Crystal, Space group, Case, Method, Remark, Result
Ge1 Te4 Y4, No. 12, "Ge self-interstitial, optimal growth conditions for forming the defect", r²SCAN+rVV10 with HSE06 band edges, further charges may be stable, formation energy in the +2 charge state with the Fermi level at the valence band maximum 0.83 eV; formation energy in the +1 charge state with the Fermi level at the valence band maximum 0.97 eV; formation energy in the 0 charge state with the Fermi level at the valence band maximum 1.14 eV
As1 F6 K1, No. 166, "As-site Si, optimal growth conditions for forming the defect", r²SCAN with HSE06 band edges, further charges may be stable, formation energy in the 0 charge state with the Fermi level at the valence band maximum 0.08 eV; formation energy in the -1 charge state with the Fermi level at the valence band maximum 4.04 eV
α-quartz SiO2, -, "H at an interstitial site, optimal growth conditions for forming the defect", r²SCAN with HSE06 band edges, -, formation energy in the +1 charge state with the Fermi level at the valence band maximum -1.95 eV; formation energy in the 0 charge state with the Fermi level at the valence band maximum 3.35 eV; formation energy in the -1 charge state with the Fermi level at the valence band maximum 8.12 eV
Au2 Ba1 O8 Sr4, No. 139, "Au-site vacancy, optimal growth conditions for forming the defect", r²SCAN with HSE06 band edges, -, formation energy in the -3 charge state with the Fermi level at the valence band maximum 9.53 eV
rock-salt CaSe, Fm-3m, "interstitial Li, in the growth that favours it most", r²SCAN+rVV10 with HSE06 band edges, -, formation energy in the +1 charge state with the Fermi level at the valence band maximum -1.60 eV; formation energy in the 0 charge state with the Fermi level at the valence band maximum 1.32 eV
baddeleyite-type HfO2, -, "Hf self-interstitial, optimal growth conditions for forming the defect", r²SCAN with HSE06 band edges, further charges may be stable, formation energy in the +4 charge state with the Fermi level at the valence band maximum -10.32 eV; formation energy in the +3 charge state with the Fermi level at the valence band maximum -7.16 eV; formation energy in the +2 charge state with the Fermi level at the valence band maximum -3.31 eV; formation energy in the 0 charge state with the Fermi level at the valence band maximum 5.59 eV
B3 Ca5 F1 O9, No. 8, "H at an interstitial site, optimal growth conditions for forming the defect", r²SCAN with HSE06 band edges, -, formation energy in the +1 charge state with the Fermi level at the valence band maximum -1.48 eV; formation energy in the -1 charge state with the Fermi level at the valence band maximum 5.46 eV
ordered Zr0.75Ti0.25O2, No. 121, "O-site vacancy, 8i, frac. coords. 0.21 0.21 0.16, growth conditions minimizing the defect's E_form", r²SCAN with HSE06 band edges, further charges may be stable, formation energy in the +2 charge state with the Fermi level at the valence band maximum -5.97 eV; formation energy in the +1 charge state with the Fermi level at the valence band maximum -1.92 eV; formation energy in the 0 charge state with the Fermi level at the valence band maximum 2.11 eV
P2 S6 Sb1 Tl1, No. 4, "S-site Se, at (0.17, 0.41, 0.52) on Wyckoff site 2a, growth optimized to form this defect", r²SCAN+rVV10 with HSE06 band edges, further charges may be stable, formation energy in the +1 charge state with the Fermi level at the valence band maximum -0.13 eV; formation energy in the 0 charge state with the Fermi level at the valence band maximum -0.01 eV
N4 Sr3 W1, No. 31, "Sr-site Li, at (0, 0.14, 0) on Wyckoff site 2a, growth optimized to form this defect", r²SCAN with HSE06 band edges, further charges may be stable, formation energy in the 0 charge state with the Fermi level at the valence band maximum 2.29 eV; formation energy in the -1 charge state with the Fermi level at the valence band maximum 2.87 eV
Ba1 Sc2 Te4, No. 62, "Ba-site vacancy, optimal growth conditions for forming the defect", r²SCAN+rVV10 with HSE06 band edges, -, formation energy in the 0 charge state with the Fermi level at the valence band maximum 1.12 eV; formation energy in the -1 charge state with the Fermi level at the valence band maximum 1.14 eV; formation energy in the -2 charge state with the Fermi level at the valence band maximum 1.21 eV
ordered Mg0.5Cd0.5O, No. 166, "H at an interstitial site, optimal growth conditions for forming the defect", r²SCAN with HSE06 band edges, -, formation energy in the +1 charge state with the Fermi level at the valence band maximum -0.84 eV; formation energy in the 0 charge state with the Fermi level at the valence band maximum 2.08 eV
Mg2 N2 Sr1, No. 164, "N self-interstitial, optimal growth conditions for forming the defect", r²SCAN with HSE06 band edges, -, formation energy in the 0 charge state with the Fermi level at the valence band maximum 3.04 eV; formation energy in the -1 charge state with the Fermi level at the valence band maximum 4.86 eV
2H-WSe2, -, "W-site Zn, optimal growth conditions for forming the defect", r²SCAN+rVV10 with HSE06 band edges, further charges may be stable, formation energy in the +2 charge state with the Fermi level at the valence band maximum 4.25 eV; formation energy in the +1 charge state with the Fermi level at the valence band maximum 3.88 eV; formation energy in the 0 charge state with the Fermi level at the valence band maximum 3.92 eV; formation energy in the -1 charge state with the Fermi level at the valence band maximum 4.29 eV; formation energy in the -2 charge state with the Fermi level at the valence band maximum 5.39 eV
Al1 As1 Se1 Zn1, No. 160, "As antisite on the Se site, optimal growth conditions for forming the defect", r²SCAN with HSE06 band edges, -, formation energy in the 0 charge state with the Fermi level at the valence band maximum 0.98 eV; formation energy in the -1 charge state with the Fermi level at the valence band maximum 1.21 eV
Hf1 Li2 O3, No. 15, "Hf self-interstitial, optimal growth conditions for forming the defect", r²SCAN with HSE06 band edges, further charges may be stable, formation energy in the 0 charge state with the Fermi level at the valence band maximum 5.29 eV; formation energy in the -1 charge state with the Fermi level at the valence band maximum 10.94 eV
low-temperature GeS2, No. 43, "S self-interstitial, optimal growth conditions for forming the defect", r²SCAN+rVV10 with HSE06 band edges, "further charges may be stable; From another starting structure this defect rearranged the whole cell, so a lower form exists, its energies are upper limits, and its levels may be wrong", formation energy in the +2 charge state with the Fermi level at the valence band maximum -0.69 eV; formation energy in the +1 charge state with the Fermi level at the valence band maximum 0.14 eV; formation energy in the 0 charge state with the Fermi level at the valence band maximum 0.98 eV
defect chalcopyrite ZnAl2Se4, -, "Zn-site vacancy, optimal growth conditions for forming the defect", r²SCAN with HSE06 band edges, -, formation energy in the +2 charge state with the Fermi level at the valence band maximum 1.12 eV; formation energy in the -1 charge state with the Fermi level at the valence band maximum 2.51 eV; formation energy in the -2 charge state with the Fermi level at the valence band maximum 4.00 eV
Ag2Mo2O7, P-1, "interstitial O, in equilibrium with the phases into which the crystal would decompose", r²SCAN with HSE06 band edges, -, formation energy in the +1 charge state with the Fermi level at the valence band maximum 1.18 eV; formation energy in the 0 charge state with the Fermi level at the valence band maximum 2.07 eV; formation energy in the -1 charge state with the Fermi level at the valence band maximum 3.83 eV; formation energy in the -2 charge state with the Fermi level at the valence band maximum 4.95 eV
B1 O12 S3 Y1, No. 15, "B-site Be, optimal growth conditions for forming the defect", r²SCAN with HSE06 band edges, further charges may be stable, formation energy in the 0 charge state with the Fermi level at the valence band maximum 1.05 eV; formation energy in the -1 charge state with the Fermi level at the valence band maximum 2.96 eV
CaFe2O4-type SrSc2O4, -, "Sr-site vacancy, optimal growth conditions for forming the defect", r²SCAN with HSE06 band edges, -, formation energy in the +2 charge state with the Fermi level at the valence band maximum 2.98 eV; formation energy in the +1 charge state with the Fermi level at the valence band maximum 2.76 eV; formation energy in the -1 charge state with the Fermi level at the valence band maximum 3.96 eV; formation energy in the -2 charge state with the Fermi level at the valence band maximum 5.01 eV
Ba1 Bi2 Mg2, No. 164, "Mg antisite on the Ba site, optimal growth conditions for forming the defect", r²SCAN+rVV10 with HSE06 band edges, -, formation energy in the 0 charge state with the Fermi level at the valence band maximum 0.49 eV
C1 N2 O1 Sn2, No. 56, "Sn-site In, chemical potentials set by the host's decomposition products", r²SCAN with HSE06 band edges, further charges may be stable, formation energy in the +1 charge state with the Fermi level at the valence band maximum 0.93 eV; formation energy in the 0 charge state with the Fermi level at the valence band maximum 0.90 eV; formation energy in the -1 charge state with the Fermi level at the valence band maximum 1.40 eV
YMo2SbO9, C2/c, "Tb on Y's site, site 4e at 0 0.13 0.25, in the growth that favours it most", r²SCAN with HSE06 band edges, -, formation energy in the 0 charge state with the Fermi level at the valence band maximum 0.04 eV